Computed values

r2SCAN gives hexagonal CuMg3PdY3Zn in P-6, No. 174 a superconducting gap parameter Δ of 0.069 meV, a London penetration depth λL of 64 nm, a superconducting coherence length of 810 nm, a phonon-enhanced Sommerfeld coefficient of 23 mJ/(K² mol of formula units), a total density of states at EF (spin up + spin down) of 0.76 per eV per atom and a Drude plasma frequency of 3.7 eV. PBEsol + SOC predicts that half-Heusler BiNiZr has a superconducting gap parameter Δ of 0.31 meV, a superconducting gap spread of 38 %, a London penetration depth λL of 62 nm, a superconducting coherence length of 180 nm, a phonon-enhanced Sommerfeld coefficient of 7.4 mJ/(K² mol of formula units) and a total density of states at EF (spin up + spin down) of 0.65 per eV per atom. r2SCAN gives tetragonal Ge2LuNi2 in I4/mmm, No. 139 a superconducting gap parameter Δ of 0.10 meV, a London penetration depth λL of 48 nm, a superconducting coherence length of 710 nm, a phonon-enhanced Sommerfeld coefficient of 10 mJ/(K² mol of formula units), a total density of states at EF (spin up + spin down) of 0.58 per eV per atom and a Drude plasma frequency of 5.0 eV. r2SCAN predicts that hexagonal Al9BaNi2 in P6/mmm, No. 191 has a superconducting gap parameter Δ of 0.068 meV, a London penetration depth λL of 58 nm, a superconducting coherence length of 1300 nm, a phonon-enhanced Sommerfeld coefficient of 13 mJ/(K² mol of formula units), a total density of states at EF (spin up + spin down) of 0.34 per eV per atom and a Drude plasma frequency of 4.1 eV. r2SCAN predicts that Zr4C2SbSe in P-6m2 has a superconducting gap parameter Δ of 0.31 meV, a superconducting gap spread of 83 %, a London penetration depth λL of 66 nm, a superconducting coherence length of 210 nm, a phonon-enhanced Sommerfeld coefficient of 12 mJ/(K² mol of formula units) and a total density of states at EF (spin up + spin down) of 0.40 per eV per atom. r2SCAN predicts that tetragonal CaPd4Si2 in P42/mnm, No. 136 has a superconducting gap parameter Δ of 0.038 meV, a London penetration depth λL of 51 nm, a superconducting coherence length of 2000 nm, a phonon-enhanced Sommerfeld coefficient of 12 mJ/(K² mol of formula units), a total density of states at EF (spin up + spin down) of 0.52 per eV per atom and a Drude plasma frequency of 4.6 eV. r2SCAN gives tetragonal In4Sb3Se in I-42m, No. 121 a superconducting gap parameter Δ of 0.037 meV, a London penetration depth λL of 82 nm, a superconducting coherence length of 2600 nm, a phonon-enhanced Sommerfeld coefficient of 7.0 mJ/(K² mol of formula units), a total density of states at EF (spin up + spin down) of 0.26 per eV per atom and a Drude plasma frequency of 2.9 eV. r2SCAN predicts that hexagonal In3PdPt2Y3 in P-62m, No. 189 has a superconducting gap parameter Δ of 0.43 meV, a superconducting gap spread of 44 %, a London penetration depth λL of 63 nm, a superconducting coherence length of 120 nm, a phonon-enhanced Sommerfeld coefficient of 30 mJ/(K² mol of formula units) and a total density of states at EF (spin up + spin down) of 0.85 per eV per atom. r2SCAN predicts that tetragonal CuGe2Zr in P4/nmm, No. 129 has a superconducting gap parameter Δ of 0.10 meV, a London penetration depth λL of 51 nm, a superconducting coherence length of 810 nm, a phonon-enhanced Sommerfeld coefficient of 5.5 mJ/(K² mol of formula units), a total density of states at EF (spin up + spin down) of 0.40 per eV per atom and a Drude plasma frequency of 4.6 eV. r2SCAN predicts that hexagonal Ga2Y in P6/mmm, No. 191 has a superconducting gap parameter Δ of 0.24 meV, a superconducting gap spread of 37 %, a London penetration depth λL of 52 nm, a superconducting coherence length of 390 nm, a phonon-enhanced Sommerfeld coefficient of 4.1 mJ/(K² mol of formula units) and a total density of states at EF (spin up + spin down) of 0.37 per eV per atom. r2SCAN predicts that Zr3C2O in C2/m has a superconducting gap parameter Δ of 0.13 meV, a London penetration depth λL of 48 nm, a superconducting coherence length of 750 nm, a phonon-enhanced Sommerfeld coefficient of 5.4 mJ/(K² mol of formula units), a total density of states at EF (spin up + spin down) of 0.27 per eV per atom and a Drude plasma frequency of 4.9 eV. r2SCAN predicts that tetragonal Al4GeIr in I41/amd, No. 141 has a superconducting gap parameter Δ of 0.037 meV, a London penetration depth λL of 47 nm, a superconducting coherence length of 3200 nm, a phonon-enhanced Sommerfeld coefficient of 5.2 mJ/(K² mol of formula units), a total density of states at EF (spin up + spin down) of 0.26 per eV per atom and a Drude plasma frequency of 5.0 eV. r2SCAN predicts that tetragonal NTaZr in P4/nmm, No. 129 has a superconducting gap parameter Δ of 0.29 meV, a superconducting gap spread of 180 %, a London penetration depth λL of 46 nm, a superconducting coherence length of 280 nm, a phonon-enhanced Sommerfeld coefficient of 4.6 mJ/(K² mol of formula units) and a total density of states at EF (spin up + spin down) of 0.43 per eV per atom. r2SCAN predicts that hexagonal Sc3Si5 in P-62m, No. 189 has a superconducting gap parameter Δ of 0.31 meV, a superconducting gap spread of 55 %, a London penetration depth λL of 70 nm, a superconducting coherence length of 190 nm, a phonon-enhanced Sommerfeld coefficient of 12 mJ/(K² mol of formula units) and a total density of states at EF (spin up + spin down) of 0.43 per eV per atom. PBEsol + SOC predicts that tetragonal Hf3Te2 in I4/mmm, No. 139 has a superconducting gap parameter Δ of 0.016 meV, a London penetration depth λL of 78 nm, a superconducting coherence length of 4100 nm, a phonon-enhanced Sommerfeld coefficient of 6.8 mJ/(K² mol of formula units), a total density of states at EF (spin up + spin down) of 0.42 per eV per atom and a Drude plasma frequency of 3.0 eV. r2SCAN predicts that tetragonal GaNi2Sc3 in P4/mmm, No. 123 has a superconducting gap parameter Δ of 0.050 meV, a London penetration depth λL of 48 nm, a superconducting coherence length of 1500 nm, a phonon-enhanced Sommerfeld coefficient of 12 mJ/(K² mol of formula units), a total density of states at EF (spin up + spin down) of 0.60 per eV per atom and a Drude plasma frequency of 5.0 eV. r2SCAN gives Y2NiRu3 in R-3m a superconducting gap parameter Δ of 0.17 meV, a superconducting gap spread of 150 %, a London penetration depth λL of 70 nm, a superconducting coherence length of 350 nm, a phonon-enhanced Sommerfeld coefficient of 9.0 mJ/(K² mol of formula units) and a total density of states at EF (spin up + spin down) of 0.43 per eV per atom. PBEsol + SOC gives YMg2ZrAu4 in P4/mmm a superconducting gap parameter Δ of 0.33 meV, a superconducting gap spread of 50 %, a London penetration depth λL of 54 nm, a superconducting coherence length of 200 nm, a phonon-enhanced Sommerfeld coefficient of 19 mJ/(K² mol of formula units) and a total density of states at EF (spin up + spin down) of 0.57 per eV per atom.